* MgCdO2 in Cm: r2SCAN isochoric heat capacity (50 K) 16.4 J/(mol K), isochoric heat capacity (100 K) 33.2 J/(mol K), isochoric heat capacity (200 K) 62.8 J/(mol K), isochoric heat capacity (298 K) 78.8 J/(mol K), isochoric heat capacity (600 K) 93.6 J/(mol K), isochoric heat capacity (1000 K) 97.6 J/(mol K)
* RbCuThS3 in Cmcm: r2SCAN+rVV10 isochoric heat capacity (50 K) 51.6 J/(mol K), isochoric heat capacity (100 K) 95.4 J/(mol K), isochoric heat capacity (200 K) 130.2 J/(mol K), isochoric heat capacity (298 K) 140.4 J/(mol K), isochoric heat capacity (600 K) 147.0 J/(mol K), isochoric heat capacity (1000 K) 148.8 J/(mol K)
* trigonal K2GeF6: r2SCAN isochoric heat capacity (50 K) 52.2 J/(mol K), isochoric heat capacity (100 K) 104.4 J/(mol K), isochoric heat capacity (200 K) 161.1 J/(mol K), isochoric heat capacity (298 K) 188.1 J/(mol K), isochoric heat capacity (600 K) 214.2 J/(mol K), isochoric heat capacity (1000 K) 220.5 J/(mol K)
* MnSc2Se4 in Fd-3m: r2SCAN isochoric heat capacity (50 K) 53.9 J/(mol K), isochoric heat capacity (100 K) 114.1 J/(mol K), isochoric heat capacity (200 K) 154.7 J/(mol K), isochoric heat capacity (298 K) 165.2 J/(mol K), isochoric heat capacity (600 K) 172.2 J/(mol K), isochoric heat capacity (1000 K) 173.6 J/(mol K)
* Na3Ni(CO3)(PO4) in P2_1/m: r2SCAN+U isochoric heat capacity (50 K) 38 J/(mol K), isochoric heat capacity (100 K) 109 J/(mol K), isochoric heat capacity (200 K) 186 J/(mol K), isochoric heat capacity (298 K) 225 J/(mol K), isochoric heat capacity (600 K) 282 J/(mol K), isochoric heat capacity (1000 K) 307 J/(mol K)
* MgBeSe2 in Cm: r2SCAN isochoric heat capacity (50 K) 21.6 J/(mol K), isochoric heat capacity (100 K) 46.8 J/(mol K), isochoric heat capacity (200 K) 75.2 J/(mol K), isochoric heat capacity (298 K) 86.4 J/(mol K), isochoric heat capacity (600 K) 96.0 J/(mol K), isochoric heat capacity (1000 K) 98.4 J/(mol K)
* ScPtAl in Pnma: r2SCAN isochoric heat capacity (50 K) 19.2 J/(mol K), isochoric heat capacity (100 K) 42.6 J/(mol K), isochoric heat capacity (200 K) 62.7 J/(mol K), isochoric heat capacity (298 K) 69.0 J/(mol K), isochoric heat capacity (600 K) 73.2 J/(mol K), isochoric heat capacity (1000 K) 74.4 J/(mol K)
* BaAg2O4 in I4_1/a: r2SCAN isochoric heat capacity (50 K) 32.9 J/(mol K), isochoric heat capacity (100 K) 70.7 J/(mol K), isochoric heat capacity (200 K) 117.6 J/(mol K), isochoric heat capacity (298 K) 141.4 J/(mol K), isochoric heat capacity (600 K) 164.5 J/(mol K), isochoric heat capacity (1000 K) 170.8 J/(mol K)